Computed values

* GeSiC$_{2}$ (P$\bar{4}$m2, tetragonal): PBEsol cell volume 44.33 Å³, number of formula units Z 1
* Zr2TaNbN4 (Pmm2): optB88-vdW cell volume V (8 atoms) 91.75 Å³
* B$_{2}$NP (P$\bar{4}$m2, tetragonal): r²SCAN conventional cell volume (Z = 1) 34.83 Å³
* Pb$_{3}$SrTa$_{2}$O$_{9}$ (P$\bar{3}$m1, trigonal): SevenNet-l3i5 (machine-learned potential) cell volume 242.2 Å³, number of formula units Z 1
* CsPd$_{2}$P$_{2}$ (P4/mmm, tetragonal): r²SCAN unit cell volume (Z = 1) 122.2 Å³
* Cu$_{3}$AsS$_{4}$ (P$\bar{4}$3m, cubic): PET-MAD-S 1.6 (machine-learned potential) cell volume V 145.5 Å³, number of atoms in the cell 8, volume per atom 18.19 Å³
* KRbGa$_{2}$F$_{6}$ (P1, triclinic): r²SCAN unit-cell volume 180.8 Å³, number of formula units Z 1, volume per atom 18.08 Å³
* Ge5SeS4 (Cm): r²SCAN unit cell volume 534.2 Å³, number of atoms in the cell 20
* LaHfIr$_{2}$ (P4/mmm, tetragonal): vdW-DF-cx unit cell volume (Z = 1) 77.68 Å³
* Pd3Ni5Si8 (Pm): PBE unit cell volume (16 atoms) 213.5 Å³, volume per atom 13.34 Å³
* C15 MgZn2 (Fd-3m): PBEsol unit-cell volume 381.9 Å³, number of formula units Z 8
* KBiZrTiO6 (Cm, #8): r²SCAN cell volume V (20 atoms) 339.3 Å³, volume per atom 16.96 Å³